hexagonal BaGeTeO6 (P-6c2), fluorine substituting for oxygen (FO); r2SCAN with HSE06 band edges; zero phonon line (hole capture at charge 0): 3.69 eV; relaxation energy (hole capture at charge 0): 1.64 eV; mean phonon energy (hole capture at charge 0): 55 meV; lower bound on the Huang Rhys factor (hole capture at charge 0): 29.6; classical barrier to nonradiative capture (hole capture at charge 0): 0.64 eV; emission peak if radiative (hole capture at charge 0): 2.05 eV
orthorhombic NiCrTiS4 (Imma); DFT-r2SCAN; vibrational free energy (50 K): 44 meV/atom; vibrational free energy (100 K): 42 meV/atom; vibrational free energy (200 K): 29 meV/atom; vibrational free energy (298 K): 8 meV/atom; vibrational free energy (600 K): -101 meV/atom; vibrational free energy (1000 K): -302 meV/atom
rhombohedral TlTmTe2 (R-3m); r2SCAN+rVV10; mean phonon frequency (Tl): 43 cm-1; mean phonon frequency (Tm): 91 cm-1; mean phonon frequency (Te): 97 cm-1
Mn4Co8Si2AsP (P4/mmm); DFT-r2SCAN; largest atomic moment: 3.29 μB; magnetisation: 1.45 T; size of the spin polarisation at Fermi level: 100 %; lead of parallel spins over the best other order: 100 meV per magnetic atom
rhombohedral zirconium(I) chloride (R-3m), hole transport; r2SCAN with spin–orbit coupling (remark: The undoped crystal's own electrons and holes change the coefficient by 10 μV/K or more up to 10²⁰ per cm³ at 300 K, up to 10²⁰ at 600 K and up to 10²¹ at 900 K, and the second set's often at heavier doping and lower temperature too. Those values, of which some even have their sign reversed, hang on the overlap, and on giving electrons and holes the same relaxation time. r2SCAN can close a real gap. HSE06 gives these bands no gap); Seebeck coefficient at 300 K (doping 1e+18 per cm³): -38 μV/K; Seebeck coefficient at 300 K (doping 1e+19 per cm³): -38 μV/K; Seebeck coefficient at 300 K (doping 1e+20 per cm³): -34 μV/K; Seebeck coefficient at 300 K (doping 1e+21 per cm³): 16 μV/K
rhombohedral V2CTe2 (R-3m); r2SCAN+rVV10; plasma frequency: 2.28 eV; rms Fermi velocity: 3.28 ×10⁵ m/s; resistivity times mean free path: 33.6 ×10⁻¹⁶ Ω m²; lowest plasma frequency: 0.73 eV; highest plasma frequency: 2.74 eV; resistivity times mean free path along best axis: 23.1 ×10⁻¹⁶ Ω m²
tetragonal MgZn2Al2 (I4/mmm); DFT-r2SCAN; nearest neighbours (Zn–Zn): 2.39 Å; nearest neighbours (Zn–Al): 2.59 Å; nearest neighbours (Mg–Zn): 3.00 Å
RbCuZnS2 (Cmme); DFT-HSE06; energy of formation: -0.90 eV/atom